Computed values

r2SCAN+U run on Sc₂V₃O₈ [P-1, triclinic] finished: hole effective mass m_h* at 40° from [010] = 4.4 m0, m_h at 6° to the (001) plane normal = 12 m0
r²SCAN run on LiScMo₂O₈ [P-3m1, trigonal] finished: hole effective mass m_h* in the (001) plane = 2.5 m0, hole effective mass along the c axis = 9.4 m0
r2SCAN+U run on NiCo2F6 [P42/mnm] finished: hole effective mass m_h* in the (001) plane = 15 m0, hole effective mass along the c axis = 33 m0
r2SCAN+rVV10 run on C₁₂H₁₃BrO₃ [P2₁, monoclinic] finished: hole effective mass along b = 6.6 m0, hole effective mass m_h* at 2° from the (100) normal = 8.7 m0, valence-band hole effective mass at an angle of 2° to c = 45 m0
r2SCAN+U run on Ca₃MgMnO₆ [R-3c, rhombohedral] finished: hole effective mass m_h* in the (001) plane = 5.0 m0, hole effective mass along the c axis = 6.9 m0
r²SCAN run on Ba₇Nb₃O₁₅ [P1, triclinic] finished: m* of holes at 2° from the a-axis = 6.6 m0, effective mass of holes in a direction inclined at 21° to [01−1] = 25 m0, effective mass of holes in a direction inclined at 21° to [1−1−1] = 46 m0
r2SCAN+rVV10 run on C₁₀H₁₂MoO₂S₄ [P-1, triclinic] finished: effective mass of holes in a direction inclined at 11° to [111] = 1.2 m0, hole effective mass m_h* at 15° from [010] = 2.4 m0, m* of holes at 17° from the a-axis = 20 m0
r2SCAN+rVV10 run on KYZnSe₃ [Cmcm, orthorhombic] finished: hole effective mass along [100] = 0.27 m0, hole effective mass along b = 2.5 m0, hole effective mass along the c axis = 2.8 m0
r2SCAN+rVV10 run on BaSrZnTe₃ [Pnma, orthorhombic] finished: hole effective mass along [100] = 0.94 m0, hole effective mass along the c axis = 1.1 m0, hole effective mass along b = 1.2 m0
r²SCAN run on PIO4 [C2/c] finished: effective mass of holes in a direction inclined at 12° to [101] = 1.6 m0, hole effective mass along b = 2.8 m0, effective mass of holes in a direction inclined at 12° to [10−1] = 4.9 m0
r²SCAN run on KSbBr2F4 [P42/m] finished: hole effective mass m_h* in the (001) plane = 2.6 m0
r2SCAN+rVV10 run on Li3VSe2S2 [Cmm2] finished: hole effective mass along the c axis = 1.7 m0, hole effective mass along b = 2.2 m0, hole effective mass along [100] = 2.3 m0
r²SCAN run on CaGa₂Sb₂O₇ [R32, rhombohedral] finished: hole effective mass m_h* in the (001) plane = 3.2 m0, hole effective mass along the c axis = 1.9 m0
r²SCAN run on Na₃Sc₂TcO₆ [C2/m, monoclinic] finished: hole effective mass along b = 4.5 m0, hole effective mass m_h* at 6° from the (100) normal = 25 m0
r²SCAN run on barium tungstate (BaWO₄) [Cmcm, orthorhombic] finished: hole effective mass along [100] = 1.9 m0, hole effective mass along the c axis = 4.2 m0, hole effective mass along b = 8.3 m0
r2SCAN+U run on Ti₄O₃F₉ [C2, monoclinic] finished: hole effective mass along [100] = 1.5 m0, hole effective mass along b = 4.7 m0